At the r²SCAN level, ScNi2Rh (P4/mmm) shows an elastic constant (C11) of 234 GPa, an elastic constant (C12) of 155 GPa, an elastic constant (C13) of 131 GPa, an elastic constant (C33) of 221 GPa, an elastic constant (C44) of 109 GPa and an elastic constant (C66) of 98.4 GPa.

At the r²SCAN level, orthorhombic Ba$_4$Ti$_3$O$_{10}$ (Fmm2, No. 42) shows an elastic constant (C11) of 227 GPa, an elastic constant (C12) of 80.7 GPa, an elastic constant (C13) of 6.6 GPa, an elastic constant (C22) of 221 GPa, an elastic constant (C23) of 78.6 GPa and an elastic constant (C33) of 191 GPa.

According to r²SCAN, monoclinic Nb$_2$VW$_2$Mo$_4$ (C2/m, No. 12) has an elastic constant (C46) of 0.9 GPa.

At the r²SCAN level, Mn3Fe2Si3 (P63/mcm) shows an elastic constant (C11) of 299 GPa, an elastic constant (C12) of 143 GPa, an elastic constant (C13) of 43.9 GPa, an elastic constant (C33) of 390 GPa and an elastic constant (C44) of 73.1 GPa.

At the r²SCAN level, BaZn2GaAl (I4mm) shows an elastic constant (C11) of 105 GPa, an elastic constant (C12) of 15.0 GPa, an elastic constant (C13) of 38.4 GPa, an elastic constant (C33) of 81.8 GPa, an elastic constant (C44) of 40.8 GPa and an elastic constant (C66) of 28.2 GPa.

According to r²SCAN, Ti2Si (Pnma) has an elastic constant (C11) of 199 GPa, an elastic constant (C12) of 122 GPa, an elastic constant (C13) of 66.1 GPa, an elastic constant (C22) of 253 GPa, an elastic constant (C23) of 97.3 GPa and an elastic constant (C33) of 269 GPa.

According to r²SCAN, monoclinic K$_3$VO$_2$S$_2$ (P2$_1$/c, No. 14) has an elastic constant (C44) of 9.7 GPa, an elastic constant (C55) of 9.5 GPa, an elastic constant (C66) of 13.4 GPa, an elastic constant (C15) of 0.2 GPa, an elastic constant (C25) of 2.3 GPa and an elastic constant (C35) of 3.7 GPa.

According to r²SCAN+rVV10, triclinic Rb$_2$SbCl$_3$F$_2$ (P$\bar{1}$, No. 2) has an elastic constant (C24) of 0.8 GPa, an elastic constant (C25) of -1.8 GPa, an elastic constant (C26) of -0.5 GPa, an elastic constant (C34) of -0.8 GPa, an elastic constant (C35) of 0.3 GPa and an elastic constant (C36) of -0.6 GPa.

According to r²SCAN, tetragonal V$_2$RhGa (I4/mmm, No. 139) has an elastic constant (C11) of 342 GPa, an elastic constant (C12) of 101 GPa, an elastic constant (C13) of 161 GPa, an elastic constant (C33) of 281 GPa, an elastic constant (C44) of 137 GPa and an elastic constant (C66) of 55.8 GPa.

At the r²SCAN level, monoclinic ordered Ta$_{0.5}$Nb$_{0.5}$W$_2$ (C2/m, No. 12) shows an elastic constant (C11) of 441 GPa, an elastic constant (C12) of 178 GPa, an elastic constant (C13) of 187 GPa, an elastic constant (C22) of 475 GPa, an elastic constant (C23) of 175 GPa and an elastic constant (C33) of 464 GPa.

At the r²SCAN level, monoclinic Ag$_5$F$_2$ (C2/m, No. 12) (remark: elastically unstable) shows an elastic constant (C11) of 110 GPa, an elastic constant (C12) of 48.2 GPa, an elastic constant (C13) of 71.8 GPa, an elastic constant (C22) of 116 GPa, an elastic constant (C23) of 88.7 GPa and an elastic constant (C33) of 182 GPa.

According to r²SCAN, Sc4SnSbN (Cmcm) has an elastic constant (C44) of 28.9 GPa, an elastic constant (C55) of 68.5 GPa and an elastic constant (C66) of 29.5 GPa.

According to r²SCAN, orthorhombic TiSi (Cmcm, No. 63) has an elastic constant (C11) of 227 GPa, an elastic constant (C12) of 69.6 GPa, an elastic constant (C13) of 122 GPa, an elastic constant (C22) of 366 GPa, an elastic constant (C23) of 67.0 GPa and an elastic constant (C33) of 293 GPa.

According to r²SCAN+U, triclinic SnVO(PO$_4$) (P$\bar{1}$, No. 2) has an elastic constant (C44) of 42.6 GPa, an elastic constant (C55) of 41.3 GPa, an elastic constant (C66) of 37.3 GPa, an elastic constant (C14) of 7.9 GPa, an elastic constant (C15) of -2.3 GPa and an elastic constant (C16) of 14.8 GPa.

At the r²SCAN+rVV10 level, monoclinic Zr$_5$Te$_8$ (C2/m, No. 12) shows an elastic constant (C11) of 82.5 GPa, an elastic constant (C12) of 35.3 GPa, an elastic constant (C13) of 33.6 GPa, an elastic constant (C22) of 92.6 GPa, an elastic constant (C23) of 28.7 GPa and an elastic constant (C33) of 95.8 GPa.

At the r²SCAN level, Sr2Ca(BO3)2 (C2/m) shows an elastic constant (C46) of 13.3 GPa.

According to r²SCAN, rhombohedral Ga$_2$O$_3$ (R$\bar{3}$, No. 148) has an elastic constant (C11) of 398 GPa, an elastic constant (C12) of 162 GPa, an elastic constant (C13) of 91.5 GPa, an elastic constant (C33) of 276 GPa, an elastic constant (C44) of 67.0 GPa and an elastic constant (C14) of 4.5 GPa.

At the r²SCAN+rVV10 level, Na3Mn4Te6 (C2/m) shows an elastic constant (C46) of -5.0 GPa.

At the r²SCAN level, orthorhombic Zr$_6$FeZn$_5$ (Immm, No. 71) shows an elastic constant (C11) of 186 GPa, an elastic constant (C12) of 94.7 GPa, an elastic constant (C13) of 55.4 GPa, an elastic constant (C22) of 147 GPa, an elastic constant (C23) of 93.4 GPa and an elastic constant (C33) of 185 GPa.

According to r²SCAN+U, monoclinic KVHSe$_2$O$_7$ (P2$_1$/m, No. 11) has an elastic constant (C46) of 13.7 GPa.

According to r²SCAN, monoclinic TlZnPO$_4$ (P2$_1$, No. 4) has an elastic constant (C11) of 68.0 GPa, an elastic constant (C12) of 35.5 GPa, an elastic constant (C13) of 39.3 GPa, an elastic constant (C22) of 94.2 GPa, an elastic constant (C23) of 35.1 GPa and an elastic constant (C33) of 52.2 GPa.

According to r²SCAN+U, BaNiRu2O8 (C2/m) has an elastic constant (C46) of -12.9 GPa.

According to r²SCAN, triclinic ordered Ge$_{0.0625}$Si$_{0.9375}$ (P$\bar{1}$, No. 2) has an elastic constant (C11) of 176 GPa, an elastic constant (C12) of 54.2 GPa, an elastic constant (C13) of 56.5 GPa, an elastic constant (C22) of 196 GPa, an elastic constant (C23) of 36.1 GPa and an elastic constant (C33) of 194 GPa.

At the r²SCAN level, rhombohedral Ca$_3$BiRu$_4$O$_{14}$ (R$\bar{3}$m, No. 166) shows an elastic constant (C11) of 307 GPa, an elastic constant (C12) of 102 GPa, an elastic constant (C13) of 100 GPa, an elastic constant (C33) of 304 GPa, an elastic constant (C44) of 92.2 GPa and an elastic constant (C14) of 8.7 GPa.

According to r²SCAN, LaYO2(O2) (Cm) has an elastic constant (C44) of 67.1 GPa, an elastic constant (C55) of 79.4 GPa, an elastic constant (C66) of 63.9 GPa, an elastic constant (C15) of -14.5 GPa, an elastic constant (C25) of 10.2 GPa and an elastic constant (C35) of 21.4 GPa.

According to r²SCAN, rhombohedral AgZn$_7$Al$_{12}$ (R$\bar{3}$, No. 148) has an elastic constant (C15) of -1.9 GPa.

At the r²SCAN level, monazite-type NdAsO$_4$ shows an elastic constant (C44) of 50.3 GPa, an elastic constant (C55) of 44.0 GPa, an elastic constant (C66) of 43.1 GPa, an elastic constant (C15) of 6.3 GPa, an elastic constant (C25) of -10.9 GPa and an elastic constant (C35) of -9.1 GPa.

At the r²SCAN level, tetragonal Sr$_2$Ag$_4$ZnAl$_3$ (P$\bar{4}$m2, No. 115) shows an elastic constant (C11) of 103 GPa, an elastic constant (C12) of 24.1 GPa, an elastic constant (C13) of 57.4 GPa, an elastic constant (C33) of 74.3 GPa, an elastic constant (C44) of 23.1 GPa and an elastic constant (C66) of 12.5 GPa.

At the r²SCAN level, hexagonal CaC$_6$ (P6$_3$/mmc, No. 194) shows an elastic constant (C11) of 757 GPa, an elastic constant (C12) of 84.0 GPa, an elastic constant (C13) of 37.0 GPa, an elastic constant (C33) of 144 GPa and an elastic constant (C44) of 21.6 GPa.

At the r²SCAN level, rhombohedral CaGa$_3$(BO$_3$)$_4$ (R32, No. 155) shows an elastic constant (C11) of 331 GPa, an elastic constant (C12) of 188 GPa, an elastic constant (C13) of 99.5 GPa, an elastic constant (C33) of 210 GPa, an elastic constant (C44) of 53.9 GPa and an elastic constant (C14) of 17.7 GPa.

According to r²SCAN, La2Au3Sb (Fmmm) has an elastic constant (C11) of 92.8 GPa, an elastic constant (C12) of 44.3 GPa, an elastic constant (C13) of 49.7 GPa, an elastic constant (C22) of 158 GPa, an elastic constant (C23) of 88.7 GPa and an elastic constant (C33) of 154 GPa.

At the r²SCAN+rVV10 level, BaGa2GeSe6 (P1) shows an elastic constant (C24) of 3.7 GPa, an elastic constant (C25) of 2.0 GPa, an elastic constant (C26) of -8.7 GPa, an elastic constant (C34) of -4.0 GPa, an elastic constant (C35) of 5.6 GPa and an elastic constant (C36) of 2.8 GPa.